DFT results

Formula; Symmetry; Functional; Vzz at the Sc nucleus [×10²¹ V/m²]; η of the EFG at Sc; abs(CQ) for Sc [MHz]; Highest nuclear quadrupole resonance frequency of scandium [MHz]; Vzz at the Al nucleus [×10²¹ V/m²]; η of the EFG at Al
ScPd5Al2; I4/mmm, #139; r2SCAN; -0.68; 0.00; 3.63; 0.777; -0.76; 0.00